{"compound": "Al4Ba2CuGa3", "space_group": "P-4m2", "system": "neutral Ga vacancy defect (4-fold site), 30 atoms/cell", "method": "PBEsol", "mean density of states in a window of roughly ±0.4 eV centred on E_F [states/eV per atom]": 0.418}
{"compound": "Co4EuP3", "space_group": "P4/mmm", "system": "ε_biax = +2% in the (001) plane", "method": "PBEsol", "mean density of states in a window of roughly ±0.2 eV centred on E_F [states/eV per atom]": 0.730, "spin polarization P close to the Fermi level [%]": 27.69, "highest spin magnetic moment among all atomic sites [μ_B]": 6.643, "E_strain [meV/atom]": 8.561, "average in-plane stress (σ_xx + σ_yy)/2 (tensile > 0) [GPa]": 4.869}
{"compound": "SrRuAsF", "space_group": "P4/nmm", "method": "r²SCAN", "C11 [GPa]": 159, "C12 [GPa]": 66.8, "C13 [GPa]": 57.5, "C33 [GPa]": 97.4, "C44 [GPa]": 43.8, "C66 [GPa]": 67.6}
{"compound": "Ag2BaSe2SiTe2", "space_group": "C2", "method": "r2SCAN and r2SCAN+rVV10", "clamped-ion dielectric permittivity ε(∞)": 7.59, "ionic contribution to the dielectric constant": 9.50, "refr. index": 2.76, "optical birefringence": 0.269, "sub-gap reflectivity R": 0.219, "α_e [Å³ per formula unit]": 37.3}
{"compound": "CoO12V5", "space_group": "P1", "method": "r2SCAN+U", "bulk elastic modulus [GPa]": 69}
{"compound": "C36H22F10", "space_group": "P-1", "method": "r2SCAN+rVV10 shifted to the HSE06 gap", "refractive index in the long-wavelength limit": 2.14, "clamped-ion dielectric permittivity ε(∞)": 4.58, "Δn (long-wavelength limit)": 1.377, "birefringence at 589 nm": 3.059, "energy at which direct absorption first reaches 1 per micrometre [eV]": 2.27}
{"compound": "Mg2IrAl3", "space_group": "P63/mmc", "method": "r²SCAN", "ħω_p [eV]": 4.55, "rms Fermi velocity ⟨v_F²⟩^(1/2) [×10⁵ m/s]": 5.69, "figure of merit ρ_0λ [×10⁻¹⁶ Ω m²]": 14.8, "minimum unscreened plasma frequency [eV]": 4.11, "plasma frequency along the direction where it is highest [eV]": 5.33, "resistivity × MFP along the best axis [×10⁻¹⁶ Ω m²]": 11.2}
{"compound": "C3NS4Y8", "space_group": "R-3m", "system": "neutral S vacancy defect (site 1 of 2), 32 atoms/cell", "method": "r²SCAN", "mean density of states in a window of roughly ±0.4 eV centred on E_F [states/eV per atom]": 0.205}
{"compound": "Ba3P", "space_group": "C2/m", "system": "(001) surface", "method": "LDA", "workfunction [eV]": 2.73}
{"compound": "VBr3", "space_group": "P-1", "method": "r2SCAN+U+rVV10", "B/G": 1.62, "longitudinal wave speed c_L [km s⁻¹]": 2.79, "speed of sound (transverse waves) [km s⁻¹]": 1.62, "mean sound velocity v_m [km s⁻¹]": 1.80, "T_D [K]": 178, "glass limit of κ_lat [W/mK]": 0.37}
{"compound": "Ga2SbSr5", "space_group": "I4/mcm", "method": "r²SCAN", "absolute value of eQV_zz/h at the antimony nucleus [MHz]": 39.7, "highest-frequency Sb NQR line [MHz]": 11.9}
{"compound": "Ba3GaO", "space_group": "Pnma", "method": "r2SCAN+rVV10", "5d-projected local density of states at the Fermi level per eV per barium atom": 0.64, "4s-projected local density of states at the Fermi level per eV per gallium atom": 0.018, "4p-projected local density of states at the Fermi level per eV per gallium atom": 1.96, "2p-projected local density of states at the Fermi level per eV per oxygen atom": 0.018}